Computed values

compound; symmetry; system; functional; volume per atom [Å^3/atom]
L12 PtNi3; -; spins antiparallel between neighbouring (111) planes; r2SCAN; 11.8
V2WO8; Cmm2; -0.5% biaxial strain parallel to (001); MACE-MPA-0 (machine-learned potential); 13.3
CuTeSe2; Cm; -; r²SCAN+rVV10; 23.9
Ba4CrSn3O12; Im-3m; -; r²SCAN+U; 13.6
Y2Ti4O11; R-3c; -; r2SCAN; 10.9
Cd7ZnS8; P3m1; -; PBEsol; 24.0
SmIrIn2; Cmcm; -; r2SCAN; 22.4
HfNbN2; P-3m1; -; optB88-vdW; 11.2
W3MoNi4Pd4; Pmmm; -; r2SCAN; 13.5
Cs8Cu6MnF30; Fm-3m; -; r²SCAN+U; 38.0
In7NP6; R3m; -; PBEsol; 23.9
FeMn3Al2; P4/mmm; -; HSEsol; 14.4